Crystal & Space group & Theory & Remark & Result \\
\hline
GeW2O7 & C2, No. 5 & r2SCAN+U+rVV10 & the magnetic order is undecided & total spin moment 2.0 μB/formula unit \\
VGaAl2 & I-4m2 & DFT-r2SCAN & - & total spin moment 0.00 μB per formula unit \\
Co3Cu2Al2 intermetallic & R3m, No. 160 & N12 & another spin order may be lower & magnetic moment 3.99 μB per formula unit \\
manganese iridium oxide (MnIrO4) & Pmc2_1, No. 26 & rVV10 & another spin order may be lower & magnetic moment 2.16 μB per formula unit \\
samarium molybdenum carbide (Sm2Mo2C3) & C2/m, No. 12 & DFT-r2SCAN & 4f moments left out & magnetic moment 0.00 μB per formula unit \\
vanadium manganese silicide (VMnSi) & Pnma, No. 62 & DFT-r2SCAN & - & magnetic moment 2.02 μB/formula unit \\
lithium thorium iodide (LiTh2I3) & I4/mmm, No. 139 & r2SCAN+rVV10 & the magnetic order is undecided & total spin moment per formula unit 0.51 μB \\
lithium copper chromium oxide (Li4Cu3CrO8) & R-3m, No. 166 & r2SCAN+U & - & total magnetic moment per formula unit 0.00 μB \\